DFT (r2SCAN) gives CrSnS2 in R-3m, no. 166 a closest Cr–S contact distance of 2.38 angstrom and a closest Sn–S contact distance of 2.74 angstrom. PET-OMat-S+D3(BJ) (machine-learned potential) predicts that Cd3Be2SeTe4 in I-4m2, no. 119 has a min. optical phonon freq. at Γ (imag. as negative) of 19.36 cm⁻¹. DFT (r2SCAN) predicts that rhombohedral perovskite cesium germanium triiodide has an ordinary refractive index of 2.617 and a refractive index for light polarized along the c axis of 2.596. DFT (r2SCAN) gives AgTlGeSe4 in I-4, no. 82 (on the lattice of AgInGeSe4) a min. optical phonon freq. at Γ (imag. as negative) of 41.84 cm⁻¹.